Ni6Ge2Sb in P-62m, hexagonal by DFT (r2SCAN) → zz component of the Ge electric-field-gradient tensor in its principal axis system 13.3 ×10²¹ V/m², quadrupole asymmetry parameter for germanium 0.00, modulus of the germanium nuclear quadrupole coupling e²Qq/h 63.2 MHz, highest zero-field quadrupole resonance frequency of the Ge nuclei 10.5 MHz, zz component of the Sb electric-field-gradient tensor in its principal axis system 17.1 ×10²¹ V/m², quadrupole asymmetry parameter for antimony 0.00